formula & space group & theory & remark & result \\
\hline
Zr3CoNi & C2/m & r2SCAN meta-GGA & - & total spin moment 0.00 μB per formula unit \\
triclinic Ga3 N3 O1 Zn1 & P1, No. 1 & r2SCAN meta-GGA & - & total magnetic moment per formula unit 0.00 μB \\
hexagonal Ge3 La2 Pt1 & P6/mmm, No. 191 & r2SCAN meta-GGA & - & net moment 0.00 μB/formula unit \\
rhombohedral Dy1 H1 O1 & R$\bar{3}$m, No. 166 & vdW-DF3-opt2 & 4f moments left out & net magnetisation 0.00 μB per formula unit \\
clinopyroxene CaMnSi$_{2}$O$_{6}$ & - & HSE06 hybrid DFT & - & magnetic moment per formula unit 0.00 μB \\
CsCoCrO4 & Pmmn & r2SCAN meta-GGA & another spin order may be lower & magnetic moment per formula unit 2.00 μB \\
tetragonal Os7 Re2 Si2 Ti8 & I4/mmm, No. 139 & r2SCAN meta-GGA & - & total spin moment 0.00 μB/formula unit \\
monoclinic Co2 Cr1 O6 & C2/m, No. 12 & r2SCAN meta-GGA & - & total spin moment 0.00 μB/formula unit \\
Fe4STe3 & Fmm2 & GGA-PBE & another spin order may be lower & total magnetic moment 7.26 μB/formula unit \\
CuCl2 & R-3m & PBE+D4 & another spin order may be lower & total spin moment 1.00 μB per formula unit \\
trigonal Ni4 O9 Ta2 & P$\bar{3}$c1, No. 165 & HSE06 hybrid DFT & - & magnetic moment 0.00 μB per formula unit \\
monoclinic Al1 Hf1 O6 V1 & Pc, No. 7 & r2SCAN meta-GGA & - & net moment per formula unit 0.00 μB \\
tetragonal Al1 Mn2 Na1 Te4 & I$\bar{4}$2m, No. 121 & r2SCAN+rVV10 & - & total magnetic moment 0.00 μB per formula unit \\
BaTa2O6 & P4/m & r2SCAN meta-GGA & - & net moment 0.00 μB/formula unit \\
orthorhombic Mn2 Nd1 & Ama2, No. 40 & r2SCAN meta-GGA & 4f moments left out & magnetic moment 0.07 μB per formula unit \\
Ba3NbAs3O & Pnma & r2SCAN+rVV10 & - & total magnetic moment 0.00 μB/formula unit \\
Mg2CuSb2 & I-42d & r2SCAN meta-GGA & - & magnetic moment 0.00 μB per formula unit \\
cubic Be1 Co1 & Pm$\bar{3}$m, No. 221 & GGA-PBE & - & total spin moment 0.37 μB/formula unit \\
triclinic Cs3 Nb1 O6 & P1, No. 1 & r2SCAN meta-GGA & - & magnetic moment 0.00 μB/formula unit \\
trigonal Hf1 S8 V1 Zr2 & P3m1, No. 156 & rev-vdW-DF2 & another spin order may be lower & magnetic moment per formula unit 1.01 μB \\
monoclinic O4 Pd1 S1 & C2/c, No. 15 & HSE06 hybrid DFT & - & magnetic moment 0.00 μB per formula unit \\
GdRe6Sn6 & P6/mmm & PBE+U & another spin order may be lower & magnetic moment 7.01 μB/formula unit \\
monoclinic Mg16 Ni21 O40 & C2/m, No. 12 & r2SCAN+U & - & total magnetic moment per formula unit 8.00 μB \\
orthorhombic Er5 Pt2 Tl4 & Pbam, No. 55 & r2SCAN meta-GGA & 4f moments left out & net magnetisation 0.00 μB per formula unit \\